r2SCAN+rVV10 gives KTlO (space group C2/m) (at T = 300 K) a κL along a in a single 100 nm grain of 0.90 W/m·K, a lattice contribution to the thermal conductivity along b within one grain of size 100 nm of 2.9 W/m·K and a lattice contribution to the thermal conductivity along c within one grain of size 100 nm of 1.3 W/m·K.
r2SCAN+U gives Ca2NiMnO6 (space group P312) (at 300 K) a κL along a in a single 100 nm grain of 4.5 W/m·K, a lattice contribution to the thermal conductivity along b within one grain of size 100 nm of 4.5 W/m·K and a lattice contribution to the thermal conductivity along c within one grain of size 100 nm of 25 W/m·K.